With optB88-vdW, we obtain for TiCd₂ in No. 191 a unit-cell volume (Z = 1) of 58.99 Å³ and a volume per atom of 19.66 Å³.